According to r2SCAN, Ni₂PdPt₃ intermetallic (space group P4/mmm, no. 123) has a local magnetic moment on Ni of 1.05 μB and a local magnetic moment on Pd of 0.30 μB.

At the r²SCAN+U level, the cobalt iron tin oxide Co₂FeSnO₆ (space group R3, no. 146) shows a local magnetic moment on Fe of 3.98 μB.

According to r2SCAN, ScHfCoCu (space group F-43m) has a local magnetic moment on Sc of -0.19 μB, a local magnetic moment on Hf of -0.19 μB, a local magnetic moment on Co of 1.35 μB and a local magnetic moment on Cu of -0.05 μB.

At the r2SCAN level, EuSc(BO₃)₂ (space group R3̄, no. 148) shows a local magnetic moment on Eu of 5.99 μB.